intermetallic Nb2Ir2InBi (space group I-42d) by r²SCAN with spin–orbit coupling → r2SCAN+SOC band gap 0.62 eV
AgPtF5 (space group C2/c) by r²SCAN with spin–orbit coupling → r2SCAN+SOC band gap 0.53 eV
C3H7ClOSn (space group P21/c) by r²SCAN with spin–orbit coupling → r2SCAN+SOC band gap 3.46 eV
barium lutetium copper selenide BaLuCuSe3 (space group Cmcm) by r²SCAN with spin–orbit coupling → r2SCAN+SOC band gap 1.13 eV